Simulation summary

Within r²SCAN+rVV10, Ge₃Ir₂Te₃ (R3̄) is found to have a unit-cell volume (hexagonal axes) of 2170 Å³ and a number of atoms in the cell of 96.